## rhombohedral K6TaNbSe8 [R3]
PET-MAD-S 1.6 (machine-learned potential) results
cell volume (hexagonal axes): 1564 Å³
number of formula units Z: 3

## trigonal Cd3Mg3S2Se4 [P3m1]
r²SCAN results
cell volume (12 atoms): 316.0 Å³
volume per atom: 26.33 Å³

## hexagonal Zn2AsI [P-6m2]
PBEsol results
cell volume (Z = 1): 86.77 Å³
volume per atom: 21.69 Å³

## tetragonal La2Co2O3Se2 [I4/mmm]
r²SCAN results
cell volume (18 atoms): 305.5 Å³